Task: estimate the r2SCAN result for substitutional Ge on the Al, Ga or In site at the In0.5Al0.5P/In0.5Ga0.5P(001) heterointerface (1.55 x 10^14 cm^-2).
Answer: energy on the In site in the first atomic layer of In0.5Al0.5P relative to the main interface site 0.02 eV, relative energy (Al site in bulk-like In0.5Al0.5P vs. main interface site) 0.12 eV and relative energy (In site in bulk-like In0.5Al0.5P vs. main interface site) 0.01 eV

Q: What does HSE06 give for TiN(001) film on InP(001) substrate, O on the P site at the interface (1.43 x 10^14 cm^-2) (remark: a nearly equal site gives another shift; this method puts another site lower; a lone dopant may differ; an idealized interface; the same calculation in r2SCAN failed its lab check on Si and Ge)?
A: The relative energy (P site in bulk-like InP vs. main interface site) is 1.60 eV, the energy relative to the main interface site (P site, third atomic layer of InP) is 0.83 eV and the energy on the P site in the first atomic layer of InP relative to the main interface site is -0.08 eV.

Q: What does r2SCAN give for substitutional Hf on the Ga site at the Au(001)/β-Ga2O3(100) interface (2.83 x 10^14 cm^-2) (remark: a lone dopant may differ; an idealized interface; this method failed its lab check on Si and Ge)?
A: The ΔE(X_Ga, bulk β-Ga2O3), referenced to the main interface site is 1.26 eV, the relative energy of the substitutional impurity on the Ga site in the sixth atomic layer of β-Ga2O3, referenced to the main interface site is 1.18 eV, the substitutional site energy on the Ga site in the fourth atomic layer of β-Ga2O3, relative to the main interface site is 1.58 eV and the substitutional site energy on the Ga site in the first atomic layer of β-Ga2O3, relative to the main interface site is 0.00 eV.

Q: What does r2SCAN give for a substitutional Te impurity (Ge or Si site) at the Ge-on-Si(110) interface (1.59 x 10^14 cm^-2)?
A: The site energy when replacing a host atom in the second germanium atomic layer, with the main interface site taken as zero is 0.00 eV and the E(Ge site, interior of Ge) − E(main interface site) is -0.04 eV.

Q: What does HSE06 give for substitutional As on the Si site at the PdSi(001)/Si(111) interface (1.3 x 10^14 cm^-2) (remark: an idealized interface; the same calculation in r2SCAN failed its lab check)?
A: The E(Si site, interior of Si) − E(main interface site) is 0.64 eV, the energy at the substitutional site in the third Si atomic layer relative to the main interface site is 0.23 eV, the site energy w.r.t. the main interface site (substitutional, 1st Si atomic layer) is 0.03 eV, the energy on the Si site in the first atomic layer of PdSi relative to the main interface site is 0.00 eV and the relative energy (Si site in bulk-like PdSi vs. main interface site) is 0.72 eV.

Q: What does r2SCAN give for N impurity on a mixed (Ge,Si) site at the interface between NiSi0.5Ge0.5(010) and Si0.5Ge0.5(001) (1.62 x 10^14 cm^-2) (remark: another sort of site lies lower; a lone dopant may differ; an idealized interface; this method failed its lab check)?
A: The energy difference, bulk interstitial in Si0.5Ge0.5 minus principal interface site is 0.99 eV, the relative energy (Ge site in bulk-like Si0.5Ge0.5 vs. main interface site) is 1.71 eV, the energy change on moving the impurity from the main interface site to the Ge site in the 7th atomic layer of Si0.5Ge0.5 is 1.69 eV, the energy relative to the main interface site (Ge site, third atomic layer of Si0.5Ge0.5) is 1.20 eV, the energy on the Ge site in the first atomic layer of Si0.5Ge0.5 relative to the main interface site is 0.00 eV and the energy of an interstitial at the interface relative to the main interface site is -0.29 eV.